compound	functional	remark	result
amorphous Hf50La39Si11 oxynitride with 26% N	r²SCAN+rVV10	a learned potential made the glass	mean Born charge (Hf) 4.58 e; mean Born charge (La) 4.18 e; mean Born charge (N) -3.04 e; mean Born charge (O) -2.57 e; mean Born charge (Si) 3.23 e
amorphous Hf–Zr–Si–O (16.7 at.% Hf, 10.3 at.% Zr, 6.3 at.% Si and 66.7 at.% O)	r²SCAN+rVV10	a learned potential made the glass	mean Born charge (Hf) 4.98 e; mean Born charge (O) -2.36 e; mean Born charge (Si) 3.63 e; mean Born charge (Zr) 5.06 e
amorphous Al89Si11 oxynitride with 42% N	r²SCAN+rVV10	a learned potential made the glass	mean Born charge (Al) 2.70 e; mean Born charge (N) -2.29 e; mean Born charge (O) -2.01 e; mean Born charge (Si) 3.00 e
amorphous Zn–Si–Ga–O (19 at.% Zn, 12.4 at.% Si, 9.9 at.% Ga and 58.7 at.% O)	r²SCAN+rVV10	a learned potential made the glass	mean Born charge (Ga) 2.82 e; mean Born charge (O) -1.82 e; mean Born charge (Si) 3.21 e; mean Born charge (Zn) 2.06 e
amorphous Si–La–Al–O (14.8 at.% Si, 13.7 at.% La, 8.5 at.% Al and 63 at.% O)	r²SCAN+rVV10	a learned potential made the glass	mean Born charge (Al) 2.72 e; mean Born charge (La) 4.00 e; mean Born charge (O) -1.99 e; mean Born charge (Si) 3.19 e
amorphous Si–La–O (31.6 at.% Si, 2 at.% La and 66.3 at.% O)	r²SCAN+rVV10	a learned potential made the glass; the cells have voids	mean Born charge (La) 3.61 e; mean Born charge (O) -1.63 e; mean Born charge (Si) 3.19 e
amorphous In41Si24Ga22Sn13 oxide	r²SCAN+rVV10	a learned potential made the glass	mean Born charge (Ga) 2.92 e; mean Born charge (In) 3.27 e; mean Born charge (O) -1.95 e; mean Born charge (Si) 3.25 e; mean Born charge (Sn) 3.92 e
amorphous Hf–Ta–Ge–O (12.9 at.% Hf, 11.6 at.% Ta, 6.9 at.% Ge and 68.6 at.% O)	r²SCAN+rVV10	a learned potential made the glass	mean Born charge (Ge) 3.71 e; mean Born charge (Hf) 5.08 e; mean Born charge (O) -2.32 e; mean Born charge (Ta) 5.83 e
amorphous Ta–Ga–O (24 at.% Ta, 6.4 at.% Ga and 69.6 at.% O)	r²SCAN+rVV10	a learned potential made the glass	mean Born charge (Ga) 3.38 e; mean Born charge (O) -2.38 e; mean Born charge (Ta) 6.00 e
amorphous Si–Zr–La–O (13.2 at.% Si, 12.5 at.% Zr, 9.1 at.% La and 65.2 at.% O)	r²SCAN+rVV10	a learned potential made the glass	mean Born charge (La) 4.16 e; mean Born charge (O) -2.19 e; mean Born charge (Si) 3.37 e; mean Born charge (Zr) 4.82 e
amorphous Al–Hf–Si–O–N (21.9 at.% Al, 9.5 at.% Hf, 8.4 at.% Si, 43.4 at.% O and 16.9 at.% N)	r²SCAN+rVV10	a learned potential made the glass	mean Born charge (Al) 2.81 e; mean Born charge (Hf) 4.44 e; mean Born charge (N) -2.44 e; mean Born charge (O) -2.06 e; mean Born charge (Si) 3.23 e
amorphous Sn–W–In–O (24.2 at.% Sn, 4.8 at.% W, 3.2 at.% In and 67.7 at.% O)	r²SCAN+rVV10	a learned potential made the glass	mean Born charge (In) 3.53 e; mean Born charge (O) -2.09 e; mean Born charge (Sn) 4.23 e; mean Born charge (W) 5.67 e
amorphous As36Ga28S36	r²SCAN+rVV10	a learned potential made the glass	mean Born charge (As) -0.01 e; mean Born charge (Ga) 2.71 e; mean Born charge (S) -2.09 e
amorphous Si–Al–B–O (18.8 at.% Si, 12.7 at.% Al, 4.7 at.% B and 63.8 at.% O)	r²SCAN+rVV10	a learned potential made the glass	mean Born charge (Al) 2.68 e; mean Born charge (B) 2.18 e; mean Born charge (O) -1.63 e; mean Born charge (Si) 3.18 e
amorphous Zn–In–Al–O (21.7 at.% Zn, 17.3 at.% In, 5.3 at.% Al and 55.7 at.% O)	r²SCAN+rVV10	a learned potential made the glass	mean Born charge (Al) 2.71 e; mean Born charge (In) 3.17 e; mean Born charge (O) -2.06 e; mean Born charge (Zn) 2.09 e
amorphous Si–Al–Ca–O (14.8 at.% Si, 14.4 at.% Al, 9.7 at.% Ca and 61 at.% O)	r²SCAN+rVV10	a learned potential made the glass	mean Born charge (Al) 2.60 e; mean Born charge (Ca) 2.35 e; mean Born charge (O) -1.74 e; mean Born charge (Si) 3.05 e